Task: estimate the DFT-HSE06 result for the (001) face of orthorhombic YbPtGe (Pnma) (3.7 Å slab).
Answer: average DOS within approximately ±0.2 eV of the Fermi level 0.335 states/eV per atom

Q: What does DFT (LDA) give for orthorhombic ZrCoZn (Cmcm)?
A: The ΔE<sub>f</sub> is -0.4 eV per atom.